* Ni3PdFe (P-1): HSE12s magnetic moment 6.52 μB per formula unit